DFT results

formula	space group	case	functional	result
CrCoCuO4	P4_122	-	r²SCAN+U	number of electrons in occupied 2p states per O atom 5.1; occupied O 2p band center relative to the valence band maximum -3.97 eV
KSrOsO4	I4mm	-	DFT-r2SCAN	density-of-states mass of conduction electrons 3.2 m₀; CB effective density of states at 300 K 1.5e+20 per cm³; ΔE to next CB (same spin) 0.28 eV; effective mass of a hole (m*h) 2.5 m₀; density of states effective mass of holes 5.4 m₀; effective DOS Nv (T = 300 K) 3.1e+20 per cm³
BaLa11	P-3m1	-	DFT-PBEsol	heat of formation 0.0 eV/atom
Co4Pd5	I4/mmm	-	MACE-MPA-0 (machine-learned potential)	min. optical phonon freq. at Γ (imag. as negative) 100.0 cm^-1
La5B2N6	C2/m	neutral B vacancy (V_{B}), B-rich	DFT-r2SCAN	unrelaxed defect formation energy 5.45 eV
Al2Sr3P4	C2/c	S incorporated on the P sublattice (S_{P}), 8f (0.16, 0.08, 0.58)	DFT-HSE06	(+/0) thermodynamic transition level above the valence band edge 1.93 eV; (+/0) thermodynamic transition level below the conduction band edge 0.04 eV
Si2BP	I-42d	electrons in the conduction band	HSE06 with spin–orbit coupling	S at carrier concentration 1e+18 cm⁻³ and T = 600 K -552 μV K⁻¹; S at carrier concentration 1e+19 cm⁻³ and T = 600 K -356 μV K⁻¹; S at carrier concentration 1e+20 cm⁻³ and T = 600 K -175 μV K⁻¹; S at carrier concentration 1e+21 cm⁻³ and T = 600 K -52 μV K⁻¹
KCsPH	P3m1	-	r²SCAN+rVV10	hole effective mass mh* in the (001) plane 2.8 m₀; mh* along c 1.4 m₀